{"compound": "C13H15N3O2", "space_group": "P-1", "method": "r²SCAN+rVV10", "mh* at 15° from [110] [m₀]": 2.8, "m* of holes at 22° from the a-axis [m₀]": 9.4, "hole effective mass at 4° from the normal to the ab plane [m₀]": 32}
{"compound": "zircon-type LuPO4", "space_group": "I4_1/amd, tetragonal", "method": "DFT (r2SCAN)", "hole effective mass in the ab plane [m₀]": 2.6, "effective hole mass along the crystallographic c axis [m₀]": 7.9}
{"compound": "Np2InRb3S6", "space_group": "C2/m, monoclinic", "method": "r²SCAN+rVV10", "hole effective mass along the a axis [m₀]": 1.4, "hole effective mass along b [m₀]": 1.4, "hole effective mass mh* normal to the (001) plane [m₀]": 21}
{"compound": "TiSrLi2S4", "space_group": "I-42m, tetragonal", "method": "DFT (r2SCAN)", "hole effective mass in the ab plane [m₀]": 1.0, "effective hole mass along the crystallographic c axis [m₀]": 0.92}
{"compound": "HfCrAgS4", "space_group": "P2/m, monoclinic", "method": "DFT (r2SCAN)", "mh* at 31° from [10−1] [m₀]": 0.40, "hole effective mass along b [m₀]": 1.2, "mh* at 8° from [101] [m₀]": 1.3}
{"compound": "ScAgKCl5", "space_group": "C2/c, monoclinic", "method": "r²SCAN+rVV10", "mh* at 13° from [101] [m₀]": 4.2, "hole effective mass along b [m₀]": 4.9, "mh* at 4° from [10−1] [m₀]": 5.6}
{"compound": "EuGa3B4O12", "space_group": "C2, monoclinic", "method": "DFT (r2SCAN)", "hole effective mass along b [m₀]": 1.7, "m* of holes at 14° from the a-axis [m₀]": 3.3, "hole effective mass at 14° from the normal to the ab plane [m₀]": 8.6}
{"compound": "CaSrTl2Br6", "space_group": "R3, rhombohedral", "method": "r²SCAN+rVV10", "hole effective mass in the ab plane [m₀]": 4.4, "effective hole mass along the crystallographic c axis [m₀]": 12}
{"compound": "FePO4", "space_group": "Pna2_1, orthorhombic", "method": "r²SCAN+U", "hole effective mass along the a axis [m₀]": 4.0, "effective hole mass along the crystallographic c axis [m₀]": 7.1, "hole effective mass along b [m₀]": 7.7}
{"compound": "Ga2SiSe", "space_group": "I-42d, tetragonal", "method": "DFT (r2SCAN)", "hole effective mass in the ab plane [m₀]": 0.45, "effective hole mass along the crystallographic c axis [m₀]": 0.55}
{"compound": "Ta2Ba2S7", "space_group": "C2/m, monoclinic", "method": "r²SCAN+rVV10", "hole effective mass along b [m₀]": 1.0, "hole effective mass at 14° from the c axis [m₀]": 3.2, "hole effective mass mh* at 14° from the (100) normal [m₀]": 7.5}
{"compound": "In3K2RbF12", "space_group": "R-3m, rhombohedral", "method": "DFT (r2SCAN)", "hole effective mass in the ab plane [m₀]": 24, "effective hole mass along the crystallographic c axis [m₀]": 14}
{"compound": "C14H12Ag2N2O4", "space_group": "C2/c, monoclinic", "method": "r²SCAN+rVV10", "hole effective mass at 14° from the normal to the ab plane [m₀]": 1.5, "hole effective mass along b [m₀]": 37, "m* of holes at 14° from the a-axis [m₀]": 40}
{"compound": "VHfO4", "space_group": "P2/c, monoclinic", "method": "r²SCAN+U", "hole effective mass along b [m₀]": 5.7, "effective hole mass along the crystallographic c axis [m₀]": 6.6, "mh* normal to the bc plane [m₀]": 48}
{"compound": "K3Ca(PO4)2", "space_group": "C2/m", "method": "DFT (r2SCAN)", "mh* at 23° from [101] [m₀]": 4.1, "hole effective mass along b [m₀]": 8.0, "mh* at 6° from [10−1] [m₀]": 10}
{"compound": "TiTaVO6", "space_group": "P42nm", "method": "r²SCAN+U", "hole effective mass in the ab plane [m₀]": 8.6, "effective hole mass along the crystallographic c axis [m₀]": 23}